Task: estimate the r²SCAN result for Li3NbO4 (trilithium niobate) in I4/mmm, #139 (under 3 GPa pressure).
Answer: unit cell dimension a 4.088 angstrom, c 8.301 angstrom, D_calc 4.255 g/cm³, mean distance to the closest neighbouring atom 1.995 angstrom, shortest Nb–X distance (X in the first shell) 1.908 angstrom and distance from Nb to its farthest first-shell neighbor 2.044 angstrom

Q: What does r²SCAN give for aluminum on the cadmium site (Al_Cd) (site 3 of 4) in Cd4Zn2SeTe5 in P1, #1 (substitution level 1/8)?
A: The unit cell dimension a is 4.470 angstrom, the b lattice parameter is 7.313 angstrom, the c is 11.88 angstrom, the average of the 4 shortest interatomic distances from the doping site is 2.720 angstrom and the per-atom volume change ΔV/V0 is -0.090 %.

Task: estimate the r²SCAN result for lithium on the iridium site (Li_Ir) in rutile iridium(IV) oxide (substitution level 1/8).
Answer: unit cell dimension a 4.481 angstrom, c 3.132 angstrom, average of the 6 shortest interatomic distances from the doping site 2.010 angstrom and per-atom volume change ΔV/V0 -1.241 %

Task: estimate the r²SCAN result for PdAu2Sn3 in R-3c, #167.
Answer: unit cell dimension a 7.347 angstrom and c 16.83 angstrom